Calculated properties

revPBE gives TiTaRu₂ (Fm3̄m) a unit cell volume of 249.1 Å³ and a number of atoms in the cell of 16. rev-vdW-DF2 predicts that Sb₂OSSe (C2/m) has a unit cell volume (Z = 4) of 454.0 Å³. DFT (PBEsol) gives Cu2ZnGeS2Se2 (C2) a unit cell volume of 314.7 Å³, a number of atoms in the cell of 16 and a volume per atom of 19.67 Å³. MACE-MPA-0 (machine-learned potential) gives BaSr2O3 (P-3m1) a unit cell volume (Z = 1) of 113.4 Å³. r2SCAN meta-GGA gives Sc8PTe3S3 (R-3m) a unit cell volume (hexagonal axes, 45 atoms) of 994.0 Å³. r2SCAN meta-GGA gives NaMnVS₃ (P1̄) a unit cell volume of 228.0 Å³ and a number of atoms in the cell of 12. SevenNet-l3i5 (machine-learned potential) predicts that orthorhombic TiNiSi has a unit cell volume of 158.6 Å³ and a number of formula units Z of 4. DFT-LDA gives Magnéli phase V₅O₉ (P1̄) a unit cell volume (Z = 2) of 259.0 Å³. revPBE predicts that In₃AlN₄ (P4̄3m) has a unit cell volume of 119.6 Å³ and a number of atoms in the cell of 8. MACE-MPA-0 (machine-learned potential) predicts that CsYO2 (P63/mmc) has a unit cell volume of 152.1 Å³ and a number of atoms in the cell of 8. r2SCAN+rVV10 gives BaOsO4I (C2/m) a unit cell volume (28 atoms) of 632.0 Å³ and a volume per atom of 22.57 Å³. PET-OMat-S (machine-learned potential) gives MgCuNi₂C (P4/mmm) a unit cell volume of 56.91 Å³, a number of formula units Z of 1 and a volume per atom of 11.38 Å³. r2SCAN-L predicts that BaPbSe3 (C2/m) has a unit cell volume (Z = 4) of 695.8 Å³. r2SCAN+U predicts that Ti₅O₆ (Cm) has a unit cell volume (Z = 2) of 234.5 Å³ and a volume per atom of 10.66 Å³. r2SCAN meta-GGA gives Y2Zn2Al (Cmmm) a unit cell volume (Z = 2) of 213.4 Å³. r2SCAN meta-GGA gives Cu2AlFeS4 (I-4) a unit cell volume (16 atoms) of 294.0 Å³. r2SCAN meta-GGA predicts that Hf₆OsSb₂ (P6̄2m) has a unit cell volume (Z = 1) of 190.1 Å³ and a volume per atom of 21.12 Å³. vdW-DF-C09 predicts that C₃BrN (P2₁/m) has a unit cell volume (Z = 2) of 171.8 Å³. r2SCAN+rVV10 predicts that AgBiP₂Se₆ (R3) has a unit cell volume (hexagonal axes) of 769.8 Å³ and a number of formula units Z of 3. r2SCAN+rVV10 gives NaZnPS₄ (I4̄) a unit cell volume of 297.5 Å³, a number of atoms in the cell of 14 and a volume per atom of 21.25 Å³. optB86b-vdW predicts that FrGaS₂ (C2/c) has a unit cell volume (Z = 4) of 497.8 Å³ and a volume per atom of 31.11 Å³. r2SCAN+rVV10 gives CsLaCdSe₃ (Cmcm) a unit cell volume (24 atoms) of 801.4 Å³. r2SCAN meta-GGA gives Rh (Fm-3m) a unit cell volume (4 atoms) of 54.86 Å³ and a volume per atom of 13.71 Å³. PET-OMat-S (machine-learned potential) predicts that Cs₂PdBi₂ (Cmcm) has a unit cell volume (20 atoms) of 869.2 Å³.